Simulation summary

WSnF₅ in C2/c | PET-MAD-S 1.6 (machine-learned potential) | unit-cell volume (Z = 4): 413.0 Å³
InAl₅As₄P₂ in P3m1 | PET-OMAD-S (machine-learned potential) | unit-cell volume: 274.5 Å³ | number of formula units Z: 1
K₂ZrI₄Cl₂ in C2/m | r2SCAN+rVV10 | unit-cell volume: 648.2 Å³ | number of atoms in the cell: 18
PtAuS₂ in P2/m | MACE-MPA-0 (machine-learned potential) | unit-cell volume (8 atoms): 160.7 Å³